| Compound | Space group | Method | Remark | net magnetisation [μB per formula unit] |
|---|---|---|---|---|
| Co2PtNi | I4/mmm | rMS-RPBEl | another spin order may be lower | 4.83 |